Computed values

crystal & symmetry & functional & result & measured \\
\hline
tetragonal PdRuZr$_{2}$Sb$_{2}$ & I$\bar{4}$2d, No. 122 & DFT (r2SCAN) & band gap pressure coefficient 7.7 meV/GPa; computed slope of E$_{g}$ versus the natural logarithm of volume -1.08 eV; computed change in the smallest direct energy gap per unit volumetric strain -1.16 eV; bulk modulus under hydrostatic loading 140 GPa & - \\
orthorhombic Cd$_{3}$HgSe$_{4}$ & Pmn2$_{1}$, No. 31 & r2SCAN+rVV10 & band gap pressure coefficient 37.8 meV/GPa; computed slope of E$_{g}$ versus the natural logarithm of volume -2.03 eV; computed change in the smallest direct energy gap per unit volumetric strain -2.03 eV; bulk modulus under hydrostatic loading 53.7 GPa & - \\
orthorhombic ZnHgS$_{2}$ & Pmn2$_{1}$, No. 31 & DFT (r2SCAN) & band gap pressure coefficient 34.3 meV/GPa; computed slope of E$_{g}$ versus the natural logarithm of volume -2.28 eV; computed change in the smallest direct energy gap per unit volumetric strain -2.28 eV; bulk modulus under hydrostatic loading 66.5 GPa & - \\
NiIn2Se4 & P1 & r2SCAN+rVV10 & band gap pressure coefficient -41.9 meV/GPa; computed slope of E$_{g}$ versus the natural logarithm of volume 1.61 eV; computed change in the smallest direct energy gap per unit volumetric strain 1.06 eV; logarithmic volume derivative of the magnetic moment 0.23; bulk modulus under hydrostatic loading 38.4 GPa & - \\
orthorhombic NaAcC$_{2}$O$_{6}$ & Pmc2$_{1}$, No. 26 & DFT (r2SCAN) & band gap pressure coefficient 58.5 meV/GPa; computed slope of E$_{g}$ versus the natural logarithm of volume -4.06 eV; computed change in the smallest direct energy gap per unit volumetric strain -4.37 eV; bulk modulus under hydrostatic loading 69.5 GPa & - \\
monoclinic C$_{7}$H$_{5}$MnNO$_{5}$ & P2$_{1}$/c, No. 14 & r2SCAN+rVV10 & band gap pressure coefficient -101 meV/GPa; computed slope of E$_{g}$ versus the natural logarithm of volume 3.21 eV; computed change in the smallest direct energy gap per unit volumetric strain 3.21 eV; logarithmic volume derivative of the magnetic moment 0.02; bulk modulus under hydrostatic loading 32.0 GPa & - \\
monoclinic C$_{2}$H$_{8}$Cl$_{3}$MnN & P2$_{1}$/c, No. 14 & r2SCAN+rVV10 & band gap pressure coefficient -10.2 meV/GPa; computed slope of E$_{g}$ versus the natural logarithm of volume 0.17 eV; computed change in the smallest direct energy gap per unit volumetric strain 0.63 eV; logarithmic volume derivative of the magnetic moment 0.03; bulk modulus under hydrostatic loading 16.7 GPa & - \\
rhombohedral InZnAsTe & R3m, No. 160 & r2SCAN+rVV10 & band gap pressure coefficient 81.0 meV/GPa; computed slope of E$_{g}$ versus the natural logarithm of volume -4.51 eV; computed change in the smallest direct energy gap per unit volumetric strain -4.51 eV; bulk modulus under hydrostatic loading 55.7 GPa & - \\
tetragonal Cu$_{2}$Sr$_{2}$TeSF$_{2}$ & P4mm, No. 99 & DFT (r2SCAN) & band gap pressure coefficient 68.7 meV/GPa; computed slope of E$_{g}$ versus the natural logarithm of volume -4.42 eV; computed change in the smallest direct energy gap per unit volumetric strain -4.42 eV; bulk modulus under hydrostatic loading 64.4 GPa & - \\
Na4Al3Ge3O12Cl & P-43n & DFT (r2SCAN) & band gap pressure coefficient 54.2 meV/GPa; computed slope of E$_{g}$ versus the natural logarithm of volume -3.05 eV; computed change in the smallest direct energy gap per unit volumetric strain -3.05 eV; bulk modulus under hydrostatic loading 56.4 GPa & - \\
Na2SO4 & Cmcm & DFT (r2SCAN) & band gap pressure coefficient 104 meV/GPa; computed slope of E$_{g}$ versus the natural logarithm of volume -5.09 eV; computed change in the smallest direct energy gap per unit volumetric strain -5.29 eV; bulk modulus under hydrostatic loading 48.8 GPa & Na2SO4 (thenardite, Fddd): bulk modulus 43.4 GPa (single crystal, 298 K, adiabatic) \\
orthorhombic W$_{2}$MgO$_{6}$ & Pmn2$_{1}$, No. 31 & r2SCAN+U & band gap pressure coefficient -15.8 meV/GPa; computed slope of E$_{g}$ versus the natural logarithm of volume 2.21 eV; logarithmic volume derivative of the magnetic moment 0.22; bulk modulus under hydrostatic loading 140 GPa & - \\